| Formula | Space group | Functional | Result |
|---|---|---|---|
| Ba3Sr5MnTi7O24 | Cm | r2SCAN+U | unit cell volume (80 atoms) 974.4 Å³ |
| HgZnSTe | P-4m2 | DFT (PBE) | unit cell volume 223.5 Å³; number of formula units Z 2 |
| FeAlSi2 | Cmcm | r2SCAN meta-GGA | unit cell volume (16 atoms) 205.0 Å³ |
| NaSrAuGe | Ama2 | DFT (PBE) | unit cell volume 414.6 Å³; number of atoms in the cell 16 |
| Ti6Ta4N5 | Amm2 | r2SCAN meta-GGA | unit cell volume (30 atoms) 377.4 Å³ |
| BeSiP2 | I-42d | r2SCAN+rVV10 | unit cell volume (16 atoms) 265.6 Å³ |
| Ca2YP | P4/nmm | r2SCAN+rVV10 | unit cell volume (Z = 2) 264.9 Å³ |
| Cs2SnBr3I3 | Fmm2 | DFT (PBE) | unit cell volume 1599 Å³; number of formula units Z 4 |
| Li2IrSb | F-43m | SevenNet-0 (machine-learned potential) | unit cell volume (Z = 4) 246.5 Å³ |
| SnSi2Ge | R3m | RPBE | unit cell volume (hexagonal axes) 308.0 Å³; number of atoms in the cell 12 |
| Li18Cd11Sn10S38 | P1 | r2SCAN meta-GGA | unit cell volume (Z = 1) 1806 Å³ |
| pyrite-type CdS2 | - | CHGNet 0.3.0+D3(BJ) (machine-learned potential) | unit cell volume (Z = 4) 247.0 Å³; volume per atom 20.59 Å³ |
| KTlF4 | P3121 | HSE06 hybrid DFT | unit cell volume (Z = 6) 586.1 Å³; volume per atom 16.28 Å³ |
| GeScGaSe4 | I-4m2 | DFT (PBEsol) | unit cell volume 308.2 Å³; number of atoms in the cell 14; volume per atom 22.01 Å³ |
| Ni3Si | Pm-3m | DFT (PBE) | unit cell volume 43.28 Å³; number of atoms in the cell 4 |
| Co2Ni3Pt5Cu6 | P1 | MACE-MPA-0 (machine-learned potential) | unit cell volume 208.5 Å³; number of atoms in the cell 16 |